ordered In0.7Ga0.3 (P-1) | r2SCAN meta-GGA | formation enthalpy: 0.0 eV per atom
Ir8V (I4/mmm) | r2SCAN meta-GGA | formation enthalpy: -0.2 eV per atom
ErZr2Ga4 (I4/mmm) | MACE-MPA-0 (machine-learned potential) | formation enthalpy: -0.6 eV per atom
Zr2CSe (R3m) | r2SCAN meta-GGA | formation enthalpy: -1.4 eV per atom
BaSiF6 (barium hexafluorosilicate) (Fm-3m) | r2SCAN meta-GGA | formation enthalpy: -3.8 eV per atom [observed: BaSiF6 (R-3m): formation enthalpy -2894 kJ/mol (298 K)]
Cr3V5 (P4/mmm) | r2SCAN meta-GGA | formation enthalpy: 0.0 eV per atom
Pt2RhAl3 (P4/mmm) | DFT (PBEsol) | formation enthalpy: -1.0 eV per atom
PtScSi3 (Cmmm) | r2SCAN meta-GGA | formation enthalpy: -0.7 eV per atom
CaSn2O3 (Pnma), sheet, 1 layer | DFT-LDA (remark: doubtful: it includes the strain energy of another functional's geometry) | formation enthalpy: -2.1 eV per atom
MnSe5 (P2/m) | r2SCAN+rVV10 | formation enthalpy: -0.2 eV per atom
Ba2BiNbO6 (R-3) | r2SCAN meta-GGA | formation enthalpy: -2.7 eV per atom
NiPtTi2Ge2 (R3m) | HSE06 hybrid DFT | formation enthalpy: -0.9 eV per atom